We ran DFT (r2SCAN) on ScMg2Ag6 (space group C2/c) and found that its Sc 3d contribution to N(E$_{F}$) in states per eV per Sc atom is 1.06 and its Ag 4d contribution to N(E$_{F}$) in states per eV per Ag atom is 0.044.
When Ti2SiP3 (space group P-4m2) is calculated with DFT (r2SCAN), the ratio of absorption cross-section to particle volume for a small sphere suspended in water at wavelengths of 400 to 700 nm is 8.0 μm²/μm³ and the ratio of absorption cross-section to particle volume for a small sphere suspended in water at wavelengths of 700 to 1350 nm is 4.1 μm²/μm³.
When trigonal C$_{2}$Cr$_{3}$Ga$_{2}$Mo (space group P3m1) is calculated with DFT (r2SCAN), the reflectance at a wavelength of 450 nm is 48 %, the reflectance at a wavelength of 550 nm is 53 %, the reflectance at a wavelength of 633 nm is 50 % and the reflectance at a wavelength of 650 nm is 49 %.
We ran hybrid DFT (HSE06) on orthorhombic Ni$_{2}$O$_{8}$PtU (space group Cmmm) and found that its calculated electronic band gap is 0.0 eV.